Q: What does DFT (PBEsol) give for monoclinic tungsten(VI) oxide [P2$_{1}$/c] (ε_[100] = -1%, uniaxial) (remark: without LO-TO splitting)?
A: The maximum zone-center phonon frequency (no LO-TO splitting) is 1063 cm-1.